## ordered TiFeRhIn₀.₅Al₀.₅ [P4̄m2, tetragonal]
DFT-PBEsol results
remark: without LO-TO splitting
maximum zone-center phonon frequency (no LO-TO splitting): 363 cm^-1

## stannite Cu₂HgSe₄Sn
DFT-r2SCAN results
average on-site force constant of Cu: 58 N/m
average on-site force constant of Hg: 62 N/m
average on-site force constant of Sn: 165 N/m
average on-site force constant of Se: 119 N/m

## Al₄₇Mo₉Ti₈ [Pmmm, orthorhombic]
DFT-r2SCAN results
remark: the magnetic order is undecided
net magnetic moment μ: 0.03 μ_B/atom

## C₂MgO₆V [R3̄, rhombohedral], absolute temperature 300 K
r2SCAN+U results
phonon thermal conductivity (κ_ph): 18 W/m·K
monoisotopic lattice thermal conductivity: 18 W/m·K
lattice contribution to the thermal conductivity with 100 nm grains: 13 W/m·K
thermal diffusivity α (lattice only): 6.7 mm²/s
volumetric specific heat at constant volume: 2.61 MJ/(m³ K)
specific-heat-weighted anharmonic phonon linewidth in percent of frequency: 0.84

## AgIr₄La₈ [C2/m, monoclinic]
DFT-r2SCAN results
average Bader charge of La: 1.21 e
average Bader charge of Ir: -2.12 e
average Bader charge of Ag: -1.22 e

## BeMn₃Te₄ [P4̄m2, tetragonal], +2.25% [110] uniaxial strain
DFT-HSE06 results
largest single-site spin moment (m_max): 4.472 μ_B

## Al₆Be₆C₃S₄Se₅ [P1, triclinic]
DFT-r2SCAN results
lattice thermal conductivity along the a axis at room temperature from the Boltzmann transport equation with r2SCAN: 22.39 W/m·K
r2SCAN lattice thermal conductivity κ_L in the b direction at room temperature from the phonon Boltzmann equation: 23.20 W/m·K
r2SCAN BTE lattice thermal conductivity along c at room temperature: 15.33 W/m·K
mean free path above which phonons carry half of the heat at room temperature (Boltzmann transport, r²SCAN): 130.3 nm
average lattice thermal conductivity κ_L at room temperature without isotope scattering (Boltzmann transport equation, r2SCAN): 22.29 W/m·K
relative weight of four-phonon processes in the scattering of heat-conducting phonons at room temperature (r2SCAN Boltzmann transport): 3.0 %

## Ca2Au4ZnGe3 [P-4m2]
DFT-r2SCAN results
volume-normalized absorption cross section of a small nanosphere in water (400–700 nm): 22 μm²/μm³
volume-normalized absorption cross section of a small nanosphere in water (700–1350 nm): 6.3 μm²/μm³

## B₄Ta₃ [Immm, orthorhombic]
DFT-r2SCAN results
S11 at 0 K: 1.97 1/TPa
S22 at 0 K: 2.38 1/TPa
S33 at 0 K: 1.94 1/TPa
S12 at 0 K: -0.60 1/TPa
S13 at 0 K: -0.30 1/TPa
S23 at 0 K: -0.59 1/TPa

## MnSn₄Ti [P6₂22, hexagonal]
DFT-r2SCAN results
theoretical density: 7.33 g/cm3
energy above the convex hull of competing phases: 36 meV per atom
cohesive energy: 3.60 eV per atom
total density of states (TDOS) at E_F: 0.43 per eV per atom

## C15 PuRh₂, (1 1 0) surface, terminated by half a layer of Rh over PuRh, Rh, PuRh, Rh, PuRh, Rh and PuRh
DFT-r2SCAN results
half the trace of the surface stress tensor (tensile positive): 1.1 N/m

## Nb₃O₂₄P₆Ti [P1, triclinic]
r2SCAN+U results
effective mass m_n* for electrons 15° away from [011̄]: 6.7 m0
effective electron mass at 20° to the a direction: 6.9 m0
effective mass m_n* for electrons 14° away from [111]: 8.5 m0

## GeRhSc₂Si [C2/m, monoclinic]
DFT-r2SCAN results
Ge 4p orbital occupancy per atom: 3.2
occupied Ge 4p band center relative to the Fermi level: -2.86 eV
Si 3p orbital occupancy per atom: 3.0
occupied Si 3p band center relative to the Fermi level: -3.73 eV

## BiSb₂Sn [R3̄m, rhombohedral], 119Sn Mössbauer parameters
r2SCAN+rVV10 results
δ(Sn) relative to CaSnO₃ or SnO₂: 2.50 mm/s
Sn Mössbauer ΔE_Q: -0.04 mm/s
electric field gradient V_zz at Sn: 0.44 ×10²¹ V/m²
Sn-site field-gradient asymmetry parameter: 0.00

## monoclinic XeF₄ (102̄)/cubic GaAs (110) heterointerface
r2SCAN+rVV10 with HSE06 band edges results
valence band offset ΔE_v (positive if lower in GaAs): -3.03 eV
conduction band offset ΔE_c (positive if lower in GaAs): 0.312 eV

## 2H-Te₂W
DFT-r2SCAN results
Fröhlich binding energy for holes: 1 meV
electron Fröhlich polaron binding energy: 1 meV